{"formula": "W5Ta7", "sg": "P4/mmm, No. 123", "case": "(112) surface plane", "xc": "r²SCAN", "surface energy [J/m^2]": 3.15}